Q: What does r²SCAN+SOC give for CB electrons in Sn2ZrSe4 [No. 55] (remark: The undoped crystal's own electrons and holes change the coefficient by 10 μV/K or more up to 10¹⁸ per cm³ at 600 K and up to 10¹⁹ at 900 K, and the second set's often at heavier doping and lower temperature too. Those values hang on the gap, and on giving electrons and holes the same relaxation time. r2SCAN usually makes a gap too narrow. HSE06 gives these bands a gap of 0.99 eV)?
A: The maximum PF/τ at 300 K is 21 ×10¹⁰ W/(m K² s), the maximum PF/τ at 600 K is 33 ×10¹⁰ W/(m K² s) and the maximum PF/τ at 900 K is 42 ×10¹⁰ W/(m K² s).

Task: estimate the HSE06+SOC result for hole transport in sodium orthothiostannate (Na4SnS4) [No. 114].
Answer: S (900 K, doping 1e+18 cm⁻³) 762 uV/K, S (900 K, doping 1e+19 cm⁻³) 564 uV/K, S (900 K, doping 1e+20 cm⁻³) 367 uV/K and S (900 K, doping 1e+21 cm⁻³) 181 uV/K

Q: What does r²SCAN+U give for the (010) face of ferric selenate (Fe2(SeO4)3) [No. 14] (O (out of Se2O3) termination above 2 O, O, half a layer of Se, O, Se2O2 (out of Se2O3), O, 2 O, 2 Fe, O, 2 O, O, 2 Fe, 2 O, O, Se2O3, O, 2 O, O and 2 Se)?
A: The surface energy γ is 0.64 J m⁻².

Q: What does r2SCAN give for barium monoferrite (BaFe2O4) [No. 173]?
A: The ρ is 4.66 g/cc, the E_compound − E_competing phases is 13 meV per atom and the atomisation energy per atom is 5.41 eV per atom.
In experiments on BaFe2O4 (hexagonal, P63/mmc), the density is 4.78 g/cm³ (298 K, X-ray).